First-principles data

According to optB86b-vdW, CsSc(SeO3)2 (Pnma) has a volume of the unit cell of 680.4 Å³ and a number of atoms in the cell of 40.